DFT results

formula  symmetry  system  method  surface ionization energy [eV]  experiment
trigonal Te  #152  (10$\bar{1}$0) slab, top layer Te, then Te and Te, from the bulk band edges  HSE06  4.9  Te (P3121): surface ionisation energy = 4.9 eV (photoemission threshold)
CaHgO$_2$  #194  (11$\bar{2}$0) slab, 5.3 Å thick layer  PBEsol  4.5  -
type-I clathrate Si  -  (211) slab, top layer a half layer of Si, then Si, Si, 3 Si and 2 Si, from the bulk band edges  r2SCAN  5.5  Si (Fd-3m): surface ionisation energy = 5.33 eV
rocksalt CaS  -  (110) slab, top layer a half layer of CaS, then CaS, from the bulk band edges  HSE06  5.5  -
CsHS$_2$O$_7$  #2  (010) slab, 7.6 Å thick layer  PBEsol  7.9  -
ordered In$_{0.5}$Al$_{0.5}$Sb  #115  (112) slab  r2SCAN  4.9  -
CsSc2SbTe2  P-3m1  (01-12) surface  r2SCAN  3.8  -
keutschite (AgCu$_2$AsS$_4$)  -  (102) slab, top layer S, then AgCu$_2$AsS$_2$, from the bulk band edges  r2SCAN  5.7  -
defect zincblende Si$_3$P$_4$  -  (110) slab, top layer P, then 2 Si, from the bulk band edges  r2SCAN  5.2  -
BaCaMgF$_6$  #163  (10$\bar{1}$0) slab, top layer Ca (out of CaMg), then 2 F, 2 F, Mg (out of CaMg) and 2 F, from the bulk band edges  HSE06  8.5  -
BaB$_2$C$_{16}$  #65  (001) slab  r2SCAN  1.9  -
LaAgO  #129  (100) slab, 8.0 Å thick layer  MS0  2.6  -
MgCdZn$_2$Te$_4$  #121  (102) slab, top layer MgCdZn$_2$Te$_4$, then MgCdZn$_2$Te$_4$, from the bulk band edges  HSE06  5.8  -
Ba2SrO3  P-3m1  (10-11) surface, ending in half a plane of Ba over O and Ba, from the bulk band edges  r2SCAN  3.0  -
RuSi2  Cmce  (001) surface, ending in half a plane of Si over 2 Ru, from the bulk band edges  r2SCAN  4.3  -
Cs$_2$NbSeCl$_5$  #107  (100) slab, 7.3 Å thick layer  HSE06  7.0  -